DFT results

| Compound | Symmetry | Case | Method | Result |
|---|---|---|---|---|
| V6IrAu | Pm-3, no. 200 | - | MACE-MPA-0 (machine-learned potential) | lowest optical-branch frequency at the BZ center (negative for an imaginary mode) 80.97 cm⁻¹ |
| NbRu2Al | Fm-3m | +0.5% uniaxial strain along [111] | DFT (PBEsol) | lowest optical-branch frequency at the BZ center (negative for an imaginary mode) 199.3 cm⁻¹ |
| ErCu2As2 | P-3m1 | - | MACE-MPA-0 (machine-learned potential) | lowest optical-branch frequency at the BZ center (negative for an imaginary mode) 72.94 cm⁻¹ |
| MgSnF6 (magnesium hexafluorostannate) | Fm-3m, no. 225 | - | DFT (PBEsol) | lowest optical-branch frequency at the BZ center (negative for an imaginary mode) -42.03 cm⁻¹; mean electronic dielectric constant ε∞ 1.956; long-wavelength refractive index n∞ averaged over polarisation directions 1.399; extraordinary minus ordinary refractive index 0.000 |
| Hf2GaSb3 | P-4m2, no. 115 | - | DFT (PBEsol) | lowest optical-branch frequency at the BZ center (negative for an imaginary mode) 78.50 cm⁻¹ |
| rutile niobium dioxide | - | in the MoO2 lattice | r2SCAN meta-GGA | lowest optical-branch frequency at the BZ center (negative for an imaginary mode) 29.83 cm⁻¹ |
| CuAgIn2Se2Te2 | P1 | +2.25% shear strain between [010] and [100] | DFT (PBEsol) | lowest optical-branch frequency at the BZ center (negative for an imaginary mode) 40.05 cm⁻¹ |
| Al4P3Sb | P3m1, no. 156 | - | DFT (PBEsol) | lowest optical-branch frequency at the BZ center (negative for an imaginary mode) 49.01 cm⁻¹ |
| ZnLuGaSe2STe | P1 | - | HISS | lowest optical-branch frequency at the BZ center (negative for an imaginary mode) 49.48 cm⁻¹ |
| TiNbAl | P6_3/mmc, no. 194 | - | PET-MAD-S 1.6 (machine-learned potential) | lowest optical-branch frequency at the BZ center (negative for an imaginary mode) 105.1 cm⁻¹ |
| CaYAg2Ge2 | P-3m1 | - | PET-OMat-S (machine-learned potential) | lowest optical-branch frequency at the BZ center (negative for an imaginary mode) -43.24 cm⁻¹ |
| Be3Mg3S5Te | P3m1, no. 156 | - | r2SCAN meta-GGA | lowest optical-branch frequency at the BZ center (negative for an imaginary mode) 43.00 cm⁻¹ |